{"compound": "LaPtSi2", "space_group": "C2/c", "system": "Ni substituting for Si (3-fold site), 1 in 16", "method": "r²SCAN", "density of states within about 0.4 eV of the Fermi level [states/eV per atom]": 0.392}
{"compound": "TiPuCaO6", "space_group": "P-31c, trigonal", "method": "HSE", "calculated least direct gap [eV]": 2.57}
{"compound": "Cu2CaS2", "space_group": "Pnma, orthorhombic", "method": "r2SCAN shifted to the HSE06 gap", "refractive index at 589 nm (along a)": 3.04, "refractive index at 589 nm (along b)": 3.11, "refractive index at 589 nm (along c)": 3.09}
{"compound": "C12H13N3O4", "space_group": "Cc, monoclinic", "method": "r2SCAN+rVV10", "bulk modulus [GPa]": 16}
{"compound": "monoclinic aluminum niobate", "space_group": "C2/m, monoclinic", "system": "O_i center", "method": "r2SCAN with HSE06 band edges", "zero phonon line (hole capture at charge -1) [eV]": 2.37, "relaxation energy (hole capture at charge -1) [eV]": 2.09}
{"compound": "Al2Ga3N4P", "space_group": "Cm, monoclinic", "method": "HSE", "calculated widest gap near the Fermi level [eV]": 1.256, "calculated gap between filled and empty levels [eV]": 1.256}
{"compound": "NiRuSrO6", "space_group": "P312, trigonal", "method": "r²SCAN", "net moment [μB/atom]": 0.2}
{"compound": "Cs3InBr6", "space_group": "P42/m", "method": "HSE", "calculated least direct gap [eV]": 3.91, "calculated band gap with spin-orbit coupling [eV]": 3.79}
{"compound": "Ga5Ni6Mg", "space_group": "Cmmm, orthorhombic", "method": "r²SCAN", "plasma frequency [eV]": 6.03, "rms Fermi velocity [×10⁵ m/s]": 6.32, "resistivity times mean free path [×10⁻¹⁶ Ω m²]": 8.83, "lowest plasma frequency [eV]": 5.80, "highest plasma frequency [eV]": 6.47, "resistivity times mean free path along best axis [×10⁻¹⁶ Ω m²]": 7.93}
{"compound": "monocalcium aluminate", "space_group": "P21/c, monoclinic", "method": "r²SCAN", "energy above hull [meV/atom]": 10, "cohesive energy [eV/atom]": 6.26, "density [g/cm³]": 3.00, "expt.": "density 2.98 g/cm³"}
{"compound": "PtPdRhMo", "space_group": "P4mm, tetragonal", "method": "r²SCAN", "field gradient's asymmetry (Mo)": 0.00, "field gradient Vzz (Rh) [×10²¹ V/m²]": 3.47, "field gradient's asymmetry (Rh)": 0.00}
{"compound": "RbIF4", "space_group": "C2/c, monoclinic", "method": "r²SCAN", "r2SCAN gap without the coupling [eV]": 3.57}
{"compound": "KPa2O5F", "space_group": "P4/mmm", "method": "HSE", "calculated band gap [eV]": 5.0}
{"compound": "BePbGeO4", "space_group": "Cm, monoclinic", "method": "r²SCAN", "electron density of states mass [m_e]": 2.8, "effective density of conduction states at 300 K [per cm³]": 1.2e+20, "distance to the next conduction band [eV]": 1.47, "hole mass [m_e]": 1.8, "hole density of states mass [m_e]": 6.6, "effective density of valence states at 300 K [per cm³]": 4.3e+20}
{"compound": "Pt2Co", "space_group": "Immm, orthorhombic", "system": "double counting: fixed, bands: pbesol, kelvin: 600", "method": "PBEsol+DMFT at 600 K with a fixed double counting, paramagnetic", "paramagnet's gap by DMFT [eV]": 0.0, "mass enhancement by DMFT": 2.50, "electronic heat capacity coefficient γ by DMFT, per formula unit [mJ/(mol K²)]": 44.3, "paramagnet's largest lasting local moment along one axis by DMFT [μB]": 1.40, "largest instantaneous local moment along one axis by DMFT [μB]": 1.85}
{"compound": "Ba2GeAs2", "space_group": "P21/c", "system": "Ge vacancy", "method": "r2SCAN+rVV10 with HSE06 band edges", "transition level above valence band (0/-2) [eV]": 0.67, "transition level below conduction band (0/-2) [eV]": 0.24}